At the PET-OMat-S (machine-learned potential) level, AlGa2HfNiRu2Ti2 in #38 shows a conventional cell volume of 277.5 Å³, a number of atoms in the cell of 18 and a volume per atom of 15.42 Å³.
At the r2SCAN level, NiPt7 in #225 shows a conventional cell volume (32 atoms) of 475.4 Å³.